{"compound": "Mn2CoNi", "space_group": "P4/mmm", "method": "r²SCAN", "(Vxx − Vyy)/Vzz at the Ni site": 0.00, "Ni quadrupolar coupling constant CQ (absolute value) [MHz]": 9.41, "position of the highest-frequency peak in the nickel NQR spectrum [MHz]": 4.70}
{"compound": "Sc2GaAl", "space_group": "P4/mmm", "method": "r²SCAN", "(Vxx − Vyy)/Vzz at the Al site": 0.00, "Al quadrupolar coupling constant CQ (absolute value) [MHz]": 0.144, "position of the highest-frequency peak in the aluminum NQR spectrum [MHz]": 0.043}
{"compound": "NbPt2Cu", "space_group": "P4/mmm", "method": "r²SCAN", "(Vxx − Vyy)/Vzz at the Nb site": 0.00, "copper electric field gradient (Vzz) [×10²¹ V/m²]": 0.59, "(Vxx − Vyy)/Vzz at the Cu site": 0.00}
{"compound": "Hf3Ir2Ga3", "space_group": "P-62m", "method": "r²SCAN", "(Vxx − Vyy)/Vzz at the Hf site": 0.40, "gallium electric field gradient (Vzz) [×10²¹ V/m²]": -6.78, "(Vxx − Vyy)/Vzz at the Ga site": 0.03}